According to r2SCAN, Mn₂Zn₃Al₃ (Pmmm, No. 47) has a crystal density of 5.770 g/cm³, a mean NN distance of 2.672 Å, a unit cell dimension a of 3.829 Å, a unit-cell parameter b of 3.866 Å, a cell length c of 7.523 Å and an average of the 12 shortest interatomic distances from the Mn site of 2.701 Å. At the r2SCAN level, Pd₆Te₅Se (P6̄2m, No. 189) shows a crystal density of 8.85 g/cm³, an E_compound − E_competing phases of 42 meV atom⁻¹, an E_coh of 3.54 eV atom⁻¹ and a density of states at the Fermi level of 0.54 per eV per atom.